First-principles data

Formula  Symmetry  System  Functional  Result
BaGe3O4  P-62c  +0.8% biaxial strain in the (10-10) plane  GW (G₀W₀@HSE06)  computed minimum direct band gap 3.749 eV
Cd4HgSeTe4 (010) surface  Imm2, orthorhombic  11.4 Å slab  DFT (r2SCAN)  surface energy per unit area 0.29 J/m^2